DFT results

| crystal | space group | theory | field gradient Vzz (Cs) [×10²¹ V/m²] | field gradient's asymmetry (Cs) | quadrupole coupling size (Cs) [MHz] | highest NQR line (Cs) [MHz] | field gradient Vzz (Na) [×10²¹ V/m²] | field gradient's asymmetry (Na) |
|---|---|---|---|---|---|---|---|---|
| CsNaAg2Po2 | P-3m1 | r2SCAN+rVV10 | -3.99 | 0.00 | 0.331 | 0.071 | 0.30 | 0.00 |